Formula & Symmetry & Method & Result \\
\hline
CaYNi8C2 & P6/mmm & r2SCAN meta-GGA & shear modulus 60.3 GPa; modulus of elasticity in tension 161 GPa; negative ratio of transverse to axial strain 0.34; volumetric mass density 7.22 g/cm³; bulk modulus (K) 167 GPa; universal anisotropy index A^U 0.58 \\
cubic InZnMgCa & F-43m, #216 & r2SCAN meta-GGA & unscreened Drude plasma frequency ħω_p 6.06 eV; lowest volume plasmon energy E_p 11.81 eV; plasmonic FOM (−Re ε/Im ε) at 633 nm 1.3; percentage of solar radiation absorbed by an opaque slab 27 %; VLT (10 nm film) 29 %; average interband dielectric loss factor ε″ over the 800–2500 nm band 40 \\